First-principles data

| formula | method | Lu 5d PDOS at EF (states/eV/Lu atom) | Lu 4f PDOS at EF (states/eV/Lu atom) | Ga 4s PDOS at EF (states/eV/Ga atom) | Ga 4p PDOS at EF (states/eV/Ga atom) |
|---|---|---|---|---|---|
| CrB-type GaLu | r2SCAN | 0.77 | 0.002 | 0.011 | 0.26 |